DFT results

| crystal | space group | functional | result |
|---|---|---|---|
| K2WO3S | C2/m | r2SCAN meta-GGA | average Bader charge of K 0.87 e; average Bader charge of W 2.66 e; average Bader charge of O -1.11 e; average Bader charge of S -1.06 e |
| Mg2RhSi3 | P63/mmc | r2SCAN meta-GGA | average Bader charge of Mg 1.63 e; average Bader charge of Rh -1.62 e; average Bader charge of Si -0.55 e |
| Sc2Co2Si2C | C2/m | r2SCAN meta-GGA | average Bader charge of Sc 1.62 e; average Bader charge of Co -0.45 e; average Bader charge of Si -0.50 e; average Bader charge of C -1.34 e |
| Sc3RuPt2 | P4/mmm | r2SCAN meta-GGA | average Bader charge of Sc 1.61 e; average Bader charge of Ru -1.53 e; average Bader charge of Pt -1.65 e |
| Ni4Cu3Ge | Pmma | r2SCAN meta-GGA | average Bader charge of Ni -0.07 e; average Bader charge of Cu 0.04 e; average Bader charge of Ge 0.15 e |
| Hf2WNi | P4/mmm | r2SCAN meta-GGA | average Bader charge of Hf 1.27 e; average Bader charge of W -1.31 e; average Bader charge of Ni -1.23 e |
| Th2AmO6 | P-3m1 | r2SCAN meta-GGA | average Bader charge of Th 2.77 e; average Bader charge of Am 2.41 e; average Bader charge of O -1.33 e |
| PdCu3Al2 | C2/m | r2SCAN meta-GGA | average Bader charge of Pd -1.88 e; average Bader charge of Cu -0.41 e; average Bader charge of Al 1.55 e |
| SrY2Rh9 | R-3m | r2SCAN meta-GGA | average Bader charge of Sr 1.35 e; average Bader charge of Y 1.72 e; average Bader charge of Rh -0.53 e |
| Ra2PaAmO6 | Fm-3m | r2SCAN meta-GGA | average Bader charge of Ra 1.62 e; average Bader charge of Pa 2.87 e; average Bader charge of Am 2.05 e; average Bader charge of O -1.36 e |
| CuC5NH5Cl3 | P-1 | r2SCAN+rVV10 | average Bader charge of N -1.36 e; average Bader charge of H 0.23 e; average Bader charge of Cu 1.00 e; average Bader charge of C 0.20 e; average Bader charge of Cl -0.60 e |
| ZrNi8Au3 | R3m | r2SCAN meta-GGA | average Bader charge of Zr 1.78 e; average Bader charge of Ni -0.07 e; average Bader charge of Au -0.41 e |
| CrF3 | R-3c | r2SCAN+U | average Bader charge of Cr 2.11 e; average Bader charge of F -0.70 e |
| YAg8 | I4/mmm | r2SCAN meta-GGA | average Bader charge of Y 1.75 e; average Bader charge of Ag -0.22 e |
| Zn3Ga2Al2 | P-1 | r2SCAN meta-GGA | average Bader charge of Zn -0.31 e; average Bader charge of Ga -0.33 e; average Bader charge of Al 0.79 e |
| C11H8Fe2O7S2 | P-1 | r2SCAN+rVV10 | average Bader charge of Fe 0.80 e; average Bader charge of H 0.06 e; average Bader charge of C 0.62 e; average Bader charge of O -1.18 e; average Bader charge of S -0.30 e |